We ran r2SCAN meta-GGA on Y3WB7 (Cmcm) and found that its shear modulus is 157 GPa, its Young's modulus is 364 GPa, its Poisson ratio is 0.16, its density is 6.64 g/cm³, its hydrostatic bulk modulus is 177 GPa and its universal anisotropy index is 0.12. We ran r2SCAN+U on rhombohedral SrMn(SO4)2 (R-3) and found that its shear modulus is 34.5 GPa, its Young's modulus is 87.8 GPa, its Poisson ratio is 0.27, its density is 3.81 g/cm³, its hydrostatic bulk modulus is 62.7 GPa and its universal anisotropy index is 0.51. We ran r2SCAN+rVV10 on rhombohedral Ga7Te10 (R32) and found that its shear modulus is 17.5 GPa, its Young's modulus is 42.7 GPa, its Poisson ratio is 0.22, its density is 5.48 g/cm³, its hydrostatic bulk modulus is 25.0 GPa and its universal anisotropy index is 0.18. We ran HSE06 hybrid DFT on monoclinic MgSnVO3F3 (P2_1/c) and found that its free path beyond which half of the heat is carried at 300 K by the Boltzmann equation in HSE06 is 32.7 nm and its share of the heat-carrying phonons' scattering that is by four-phonon collisions at 300 K by the Boltzmann equation in HSE06 is 4.0 %.